DFT results

When an Er substitutional on Cd in Cd1 Ge1 N2 [I-42d] is calculated with r2SCAN with HSE06 band edges (remark: 4f levels left out), the (0/+) level relative to the valence band maximum is 2.01 eV and the (0/+) level's depth below the conduction band minimum is 0.02 eV.

We ran DFT (r2SCAN) on Ga4 Sc3 Zn7 [C2/m] and found that its average Bader volume of Sc is 12.1 Å³, its average Bader volume of Zn is 16.3 Å³ and its average Bader volume of Ga is 19.4 Å³.

We ran r2SCAN+U on Ba2V2F11 [P32] and found that its depth of the opposite-spin VBM below the overall VBM is 2.21 eV and its opposite-spin CBM relative to the overall CBM is 0.90 eV.

When Se4 Te2 W3 [P-6m2] is calculated with r2SCAN+rVV10, the V/N is 22.9 Å3/atom.